Compound; Symmetry; Method; Remark; Result; observed
Al9Tl3N2; P-3m1; SevenNet-l3i5 (machine-learned potential); -; "c11 22.20 GPa; c12 115.8 GPa; c13 37.38 GPa; c33 73.29 GPa; c44 -1.95 GPa"; -
Zr-Ti-Zn compound Zr2TiZn3; P4/mmm; SevenNet-l3i5 (machine-learned potential); doubtful: it relaxed to a cell whose proportions differ from the given one's by over 8%; "c11 95.75 GPa; c12 108.5 GPa; c13 105.6 GPa; c33 122.0 GPa; c44 60.49 GPa"; -
Ti3SeO5; P31m; rVV10; doubtful: the cell is unstable against strain in DFT; "c11 113.4 GPa; c12 187.3 GPa; c13 6.19 GPa; c33 27.58 GPa; c44 -7.93 GPa"; -
C15 ZrCr2; Fd-3m; HSEsol; in the listed cell's axes, as a mean over any domains of the calculated I4_1/amd structure; "c11 165 GPa; c12 58.2 GPa; c13 58.2 GPa; c33 165 GPa; c44 42.4 GPa; c66 42.4 GPa"; -
KZrCl3 (potassium zirconium chloride); P6_3/mmc; PET-OMat-S (machine-learned potential); -; "c11 26.68 GPa; c12 14.45 GPa; c13 13.50 GPa; c33 59.28 GPa; c44 -0.62 GPa"; -
Li3GaTe4 (lithium gallium telluride); I-42m; PET-OMat-S (machine-learned potential); doubtful: the cell is unstable against strain in DFT; "c11 22.93 GPa; c12 18.87 GPa; c13 18.04 GPa; c33 48.55 GPa; c44 9.68 GPa"; -
Li-In compound LiIn; Fd-3m; rVV10; from a calculation that gave no moduli; "c11 29.6 GPa; c12 32.0 GPa; c13 32.0 GPa; c33 29.6 GPa; c44 19.4 GPa; c66 19.4 GPa"; C11 = 55.89 GPa (single crystal, 293 K, ultrasonic), C12 = 41.69 GPa (single crystal, 293 K, ultrasonic), C44 = 26.66 GPa (single crystal, 293 K, ultrasonic)
Al5N3As2; R3m; PET-OMat-S (machine-learned potential); -; "c11 135.2 GPa; c12 92.82 GPa; c13 35.89 GPa; c33 198.6 GPa; c44 -17.15 GPa"; -
Hf2Zr2N3 (hafnium zirconium nitride); R3m; PET-MAD-S 1.6 (machine-learned potential); -; "c11 290.3 GPa; c12 112.4 GPa; c13 98.79 GPa; c33 345.7 GPa; c44 -30.02 GPa"; -
Ba2AgN (barium silver nitride); R3m; PET-MAD-S 1.6+D3(BJ) (machine-learned potential); -; "c11 32.32 GPa; c12 42.18 GPa; c13 25.28 GPa; c33 89.04 GPa; c44 13.39 GPa"; -
Zn-Cu-Al compound Zn2CuAl3; P-3m1; MACE-MPA-0 (machine-learned potential); doubtful: the cell is unstable against strain in DFT; "c11 75.83 GPa; c12 70.88 GPa; c13 51.69 GPa; c33 70.37 GPa; c44 -14.16 GPa"; -